Formula; Space group; Functional; Calculated difference between the direct and fundamental G0W0 band gaps without excitonic effects [eV]
Cs2ScInF6; Fm-3m; G0W0 from r2SCAN; 0.29
RbBaNbO4; Pnma, #62; G0W0 from r2SCAN; 0.00